Crystal; Space group; Case; Theory; Remark; Result
Sc2Ni3CuSi4; P-4m2, tetragonal; -; r²SCAN; -; "interband part of Im ε(ω) at a photon energy of 0.5 eV 40; interband part of Im ε(ω) at a photon energy of 0.75 eV 28; interband part of Im ε(ω) at a photon energy of 1 eV 30; interband part of Im ε(ω) at a photon energy of 1.25 eV 20; interband part of Im ε(ω) at a photon energy of 1.5 eV 12; interband part of Im ε(ω) at a photon energy of 2 eV 12"
V(OH)2; P-3m1; -; r2SCAN+U; -; average volume per atom 8.4 Å³/atom
LuP3O9; Cc; at 300 K; r²SCAN; -; median group velocity vg of the heat carriers 1.9 km/s
AgSc(SO4)2; C2/m; holes; r2SCAN+SOC; The holes are so heavy that they may hop rather than move in bands, which the calculation assumes; "S (300 K, doping 1e+18 cm⁻³) 754 μV K⁻¹; S (300 K, doping 1e+19 cm⁻³) 555 μV K⁻¹; S (300 K, doping 1e+20 cm⁻³) 357 μV K⁻¹; S (300 K, doping 1e+21 cm⁻³) 158 μV K⁻¹"
Al2AsS4; P4/nnc, tetragonal; -; r²SCAN; -; "electron effective mass for density of states calculations 5.9 m_0; effective density of states in the conduction band at 300 K 3.6e+20 cm^-3; energy separation to the next conduction band 0.00 eV; valence-band hole effective mass 2.9 m_0; valence-band density-of-states effective mass 6.6 m_0; effective density of states for holes at T = 300 K 4.3e+20 cm^-3"
Sr2SiN2; Cmce; -; r²SCAN; -; "interband part of Im ε(ω) at a photon energy of 3 eV 3.1; interband part of Im ε(ω) at a photon energy of 5 eV 4.4"
VRhPt14; P4/mmm, tetragonal; -; r²SCAN; -; "total DOS at the Fermi energy calculated with SOC 1.29 per eV per atom; atomisation energy per atom including spin-orbit effects 5.27 eV per atom"
NiCo(TeO3)2; C2; -; HSE; -; "largest sphere-integrated Co moment magnitude 2.53 Bohr magnetons; largest sphere-integrated Ni moment magnitude 1.71 Bohr magnetons"